ErNiAs (F-43m) was studied in HSEsol, where its unit cell volume equals 211.3 Å³ and its number of formula units Z equals 4. triclinic LuFe₇(PO₄)₈ (P1) was studied in r²SCAN+U, where its volume of the unit cell (Z = 1) equals 758.9 Å³. monoclinic CuCF₆ (P2₁) was studied in r²SCAN+rVV10, where its cell volume V equals 973.6 Å³ and its number of atoms in the cell equals 80. monoclinic ordered Zr₀.₅Ti₀.₅N (P2/m) was studied in MACE-MPA-0 (machine-learned potential), where its cell volume (16 atoms) equals 175.4 Å³. Within r²SCAN+rVV10, monoclinic Cu₄HgSi₂Te₇ (C2) is found to have a unit-cell volume of 748.7 Å³ and a number of formula units Z of 2. Within vdW-DF-cx, tetragonal LaCuZnGa₂ (I4̄m2) is found to have a volume of the unit cell (10 atoms) of 186.8 Å³. Zr2Rh2BiSb (R3m) was studied in MACE-MPA-0 (machine-learned potential), where its unit cell volume (hexagonal axes, Z = 3) equals 388.9 Å³. Cd2HgSe2Te (Imm2) was studied in DFT (PBEsol), where its volume of the conventional unit cell equals 362.9 Å³ and its number of atoms in the cell equals 12. Within AM05, orthorhombic AuZn₅ (Cmmm) is found to have a unit cell volume of 172.6 Å³, a number of atoms in the cell of 12 and a volume per atom of 14.38 Å³. Within r2SCAN meta-GGA, tetragonal VMo₄SiB₂ (I4/mcm) is found to have a unit cell volume of 390.7 Å³, a number of atoms in the cell of 32 and a volume per atom of 12.21 Å³. Within HSE06 hybrid DFT, monoclinic Sr₅GeP₂ (P2₁/c) is found to have a cell volume V (32 atoms) of 1060 Å³. hexagonal Ti₆Si₂C (P6̄2m) was studied in DFT (PBEsol), where its conventional cell volume equals 124.6 Å³ and its number of atoms in the cell equals 9. In3Ga2AlN6 (Cm) was studied in PET-OMAD-S (machine-learned potential), where its unit cell volume equals 314.5 Å³ and its number of atoms in the cell equals 24. Within r2SCAN meta-GGA, LaYS3 (Fddd) is found to have a unit cell volume (80 atoms) of 2291 Å³. rhombohedral AuRhSe₂ (R3̄m) was studied in HSE06 hybrid DFT (remark: doubtful: two programs disagree under PBEsol), where its unit cell volume (hexagonal axes, Z = 3) equals 262.8 Å³. Within DFT (PBEsol), CaBe2Ge2-type ThCo₂P₂ is found to have a unit cell volume of 142.9 Å³ and a number of formula units Z of 2.